Q: What does r²SCAN+rVV10 give for TcTaHf2 (P4mm)?
A: The cell volume is 74.40 Å³, the number of atoms in the cell is 4 and the volume per atom is 18.60 Å³.

Q: What does r2SCAN give for Zn22Mn3 (C2/m)?
A: The cell volume is 722.5 Å³ and the number of atoms in the cell is 50.

Q: What does PBE give for TiSiO4 (P-3m1)?
A: The unit cell volume is 246.9 Å³ and the number of formula units Z is 2.

Task: estimate the HSE06 result for NiSrH6 (R-3m).
Answer: volume of the conventional unit cell (hexagonal axes) 226.5 Å³, number of atoms in the cell 24 and volume per atom 9.439 Å³

Q: What does SevenNet-l3i5 (machine-learned potential) give for CoRhSr2Si2 (P-4m2)?
A: The volume of the conventional unit cell is 148.3 Å³ and the number of formula units Z is 1.

Q: What does HSE06 give for AgLi3I4 (Amm2)?
A: The volume of the unit cell is 539.0 Å³, the number of formula units Z is 2 and the volume per atom is 33.69 Å³.

Q: What does revPBE give for Sb (P6/mmm)?
A: The conventional cell volume is 29.54 Å³ and the number of atoms in the cell is 1.

Task: estimate the PBEsol result for AlFeMn2 (Fm-3m) (remark: not the ground state).
Answer: volume of the unit cell (16 atoms) 193.9 Å³